First-principles data

Pb2Zn4S5Se (R3m, no. 160) by r2SCAN → directionally averaged hole effective mass (harmonic mean) 0.529 m0